EuNi6S8 (No. 148)
functional: r²SCAN
E_above_hull: 92 meV per atom
cohesive energy Ec: 4.24 eV atom⁻¹
density of states at the Fermi level: 0.40 per eV per atom
γ_bare: 14.2 mJ/(mol K²)
calculated density: 5.09 g/cm^3

ZrIr3 (No. 194)
functional: r²SCAN
E_above_hull: 58 meV per atom
cohesive energy Ec: 7.51 eV atom⁻¹
density of states at the Fermi level: 0.63 per eV per atom
γ_bare: 5.88 mJ/(mol K²)
calculated density: 17.79 g/cm^3
formation energy with SOC: -0.734 eV atom⁻¹

TaNb2Sb (No. 131)
functional: r²SCAN
E_above_hull: 1 meV per atom
cohesive energy Ec: 6.14 eV atom⁻¹
density of states at the Fermi level: 0.33 per eV per atom
γ_bare: 3.08 mJ/(mol K²)
calculated density: 11.04 g/cm^3
formation energy with SOC: -0.296 eV atom⁻¹

BaPd2InSb (P4/nmm)
functional: r²SCAN+rVV10
E_above_hull: 115 meV per atom
cohesive energy Ec: 4.05 eV atom⁻¹
density of states at the Fermi level: 0.35 per eV per atom
γ_bare: 4.05 mJ/(mol K²)
calculated density: 8.01 g/cm^3
formation energy with SOC: -0.740 eV atom⁻¹

Ba4Ag2Zn (No. 139)
functional: r²SCAN
E_above_hull: 63 meV per atom
cohesive energy Ec: 2.35 eV atom⁻¹
density of states at the Fermi level: 1.05 per eV per atom
γ_bare: 17.29 mJ/(mol K²)
calculated density: 5.10 g/cm^3

YScZn2 (No. 123)
functional: r²SCAN
E_above_hull: 36 meV per atom
cohesive energy Ec: 3.13 eV atom⁻¹
density of states at the Fermi level: 0.90 per eV per atom
γ_bare: 8.44 mJ/(mol K²)
calculated density: 5.32 g/cm^3

YNiAl (Pbcm)
functional: r²SCAN
E_above_hull: 17 meV per atom
cohesive energy Ec: 4.70 eV atom⁻¹
density of states at the Fermi level: 0.68 per eV per atom
γ_bare: 4.77 mJ/(mol K²)
calculated density: 5.30 g/cm^3

BaCaSb (P4/nmm)
functional: r²SCAN+rVV10
E_above_hull: 71 meV per atom
cohesive energy Ec: 3.50 eV atom⁻¹
density of states at the Fermi level: 0.36 per eV per atom
γ_bare: 2.55 mJ/(mol K²)
calculated density: 4.49 g/cm^3
formation energy with SOC: -1.086 eV atom⁻¹

La5YGa6 (No. 65)
functional: r²SCAN
E_above_hull: 78 meV per atom
cohesive energy Ec: 4.03 eV atom⁻¹
density of states at the Fermi level: 0.43 per eV per atom
γ_bare: 12.0 mJ/(mol K²)
calculated density: 6.37 g/cm^3

SrNi5Si2 (No. 71)
functional: r²SCAN
E_above_hull: 79 meV per atom
cohesive energy Ec: 4.69 eV atom⁻¹
density of states at the Fermi level: 0.54 per eV per atom
γ_bare: 10.24 mJ/(mol K²)
calculated density: 6.49 g/cm^3

DyHg (No. 221)
functional: r²SCAN
remark: 4f levels left out
E_above_hull: 0.0 meV per atom
density of states at the Fermi level: 0.72 per eV per atom
γ_bare: 3.40 mJ/(mol K²)
calculated density: 12.01 g/cm^3
formation energy with SOC: -0.617 eV atom⁻¹

La3Mg2Pd3In (No. 38)
functional: r²SCAN
E_above_hull: 1 meV per atom
cohesive energy Ec: 4.06 eV atom⁻¹
density of states at the Fermi level: 0.67 per eV per atom
γ_bare: 14.13 mJ/(mol K²)
calculated density: 6.87 g/cm^3

Zr2Pd3Pt3 (No. 47)
functional: r²SCAN
E_above_hull: 3 meV per atom
cohesive energy Ec: 6.08 eV atom⁻¹
density of states at the Fermi level: 0.15 per eV per atom
γ_bare: 2.80 mJ/(mol K²)
calculated density: 14 g/cm^3
formation energy with SOC: -0.971 eV atom⁻¹

LiNi2Br6 (C2/m)
functional: r²SCAN+U+rVV10
E_above_hull: 81 meV per atom
density of states at the Fermi level: 0.60 per eV per atom
γ_bare: 12.60 mJ/(mol K²)
calculated density: 4.77 g/cm^3

KCu2SnF8 (No. 2)
functional: r²SCAN+U
E_above_hull: 98 meV per atom
density of states at the Fermi level: 0.38 per eV per atom
γ_bare: 10.7 mJ/(mol K²)
calculated density: 4.05 g/cm^3
formation energy with SOC: -2.299 eV atom⁻¹

Cu2TiS4 (No. 74)
functional: r²SCAN
E_above_hull: 46 meV per atom
cohesive energy Ec: 4.23 eV atom⁻¹
density of states at the Fermi level: 0.18 per eV per atom
γ_bare: 3.01 mJ/(mol K²)
calculated density: 4.05 g/cm^3

La7Zn (No. 225)
functional: r²SCAN
E_above_hull: 75 meV per atom
cohesive energy Ec: 3.64 eV atom⁻¹
density of states at the Fermi level: 1.05 per eV per atom
γ_bare: 19.76 mJ/(mol K²)
calculated density: 6.53 g/cm^3

Fe2AuAl (No. 139)
functional: r²SCAN
E_above_hull: 54 meV per atom
cohesive energy Ec: 4.26 eV atom⁻¹
density of states at the Fermi level: 0.37 per eV per atom
γ_bare: 3.52 mJ/(mol K²)
calculated density: 10.08 g/cm^3
formation energy with SOC: -0.194 eV atom⁻¹

FeRu5Ga4 (No. 123)
functional: r²SCAN
E_above_hull: 24 meV per atom
cohesive energy Ec: 5.02 eV atom⁻¹
density of states at the Fermi level: 0.85 per eV per atom
γ_bare: 20.1 mJ/(mol K²)
calculated density: 10.44 g/cm^3

NbCoRhZn (No. 216)
functional: r²SCAN
E_above_hull: 25 meV per atom
cohesive energy Ec: 4.88 eV atom⁻¹
density of states at the Fermi level: 0.41 per eV per atom
γ_bare: 3.84 mJ/(mol K²)
calculated density: 9.54 g/cm^3

La2Pt3AlSn4 (No. 115)
functional: r²SCAN
E_above_hull: 103 meV per atom
cohesive energy Ec: 5.04 eV atom⁻¹
density of states at the Fermi level: 0.35 per eV per atom
γ_bare: 8.3 mJ/(mol K²)
calculated density: 9.92 g/cm^3
formation energy with SOC: -0.870 eV atom⁻¹

Y8NSe3S3 (No. 166)
functional: r²SCAN
E_above_hull: 49 meV per atom
cohesive energy Ec: 5.55 eV atom⁻¹
density of states at the Fermi level: 0.31 per eV per atom
γ_bare: 10.8 mJ/(mol K²)
calculated density: 5.10 g/cm^3

Mn5Pd4Au (No. 123)
functional: r²SCAN
E_above_hull: 13 meV per atom
cohesive energy Ec: 4.09 eV atom⁻¹
density of states at the Fermi level: 0.19 per eV per atom
γ_bare: 4.6 mJ/(mol K²)
calculated density: 9.90 g/cm^3
formation energy with SOC: -0.493 eV atom⁻¹

Mg7Pt2Au2 (No. 44)
functional: r²SCAN
E_above_hull: 14 meV per atom
cohesive energy Ec: 3.39 eV atom⁻¹
density of states at the Fermi level: 0.30 per eV per atom
γ_bare: 7.8 mJ/(mol K²)
calculated density: 7.93 g/cm^3
formation energy with SOC: -0.631 eV atom⁻¹